r2SCAN+U+rVV10 run on RbKCuBr4 (rubidium potassium copper bromide) (space group P2_1/m) finished: largest local spin moment inside an integration sphere = 0.43 μB